Simulation summary

r²SCAN predicts that NdMg2Pt (Cmcm) has a volume of the unit cell of 363.4 Å³ and a number of formula units Z of 4.
r²SCAN predicts that Ba₂AgCd₄Al₃ (P4̄m2) has a volume of the unit cell of 261.2 Å³ and a number of formula units Z of 1.
r²SCAN gives Li₂RuAl (F4̄3m) a volume of the unit cell of 211.2 Å³ and a number of atoms in the cell of 16.
PBEsol gives CuInSb (I4mm) a volume of the unit cell of 124.3 Å³ and a number of atoms in the cell of 6.
r2SCAN+D3(BJ) gives CaAlAsO (P63mc) a volume of the unit cell of 146.0 Å³ and a number of formula units Z of 2.
optB86b-vdW gives Co₂TaSi₃ (P4̄m2) a volume of the unit cell (Z = 1) of 83.86 Å³.
SevenNet-l3i5 (machine-learned potential) predicts that RbKNaCuF6 (F-43m) has a volume of the unit cell of 601.5 Å³ and a number of formula units Z of 4.
r²SCAN predicts that SnSi₄C (Cm) has a volume of the unit cell of 217.8 Å³ and a number of formula units Z of 2.